InAl2PAs2 (I-4m2), +0.75% biaxial strain parallel to (001) by PBEsol (remark: without LO-TO splitting) -> highest phonon wavenumber at q = 0 (without LO–TO splitting) 391 cm-1
zinc imide (Cc) by G0W0 with the Wannier-Mott model (from r²SCAN) -> lowest G₀W₀-BSE excitation energy at Q = 0 2.41 eV
ordered Na0.5Li0.5N3 (C2/m) by r²SCAN+rVV10 -> mean atomic volume 11.9 Å³/atom
zirconium tungsten boride (Zr2WB6) (P6/mmm) by r2SCAN (remark: the magnetic order is undecided) -> highest magnetic moment on any atom 0.31 Bohr magnetons, magnetization 0.06 T, spin polarization ratio at the Fermi energy (absolute value) 8 %, energy change from FM to the most stable non-FM ordering 4 meV per magnetic atom
K-Li-Y-Bi compound KLi2YBi2 (P-3m1) by r2SCAN -> ρ 5.36 g/cm3, energy relative to the most stable decomposition products -9 meV per atom, cohesive energy of the solid 2.91 eV/atom
tantalum titanium carbide (Ta2TiC3) (Immm) by revTPSS -> DOS within ~0.4 eV of E_F 0.297 states/eV per atom
lithium iodide (Fm-3m), -0.75% biaxial strain parallel to (001) by PBE+D3 -> theoretical band gap E_g 4.35 eV; vs experiment: unstrained LiI (Fm-3m): band gap = 6.0 eV
sodium titanium nitride (NaTi3N4) (C2/m) by r2SCAN -> magnetic moment 0.00 μB per atom
NaMnCl4 (P21/c) by r²SCAN+U -> ρ 2.55 g/cm3, energy relative to the most stable decomposition products 17 meV per atom
rock-salt calcium sulphide (Fm-3m), +2.4% biaxial strain parallel to (001) by GW (G0W0 from PBE) -> theoretical band gap E_g 4.13 eV; vs experiment: unstrained CaS (Fm-3m): band gap = 4.4 eV
SnSSe (P21/m), sheet, 1-layer-thick film by PBE+D3(BJ) -> cleaving energy 0.33 J m-2
lead zirconium niobium oxide (Pb2ZrNbO6) (P4/mmm) by PBE -> mean atomic volume 14.1 Å³/atom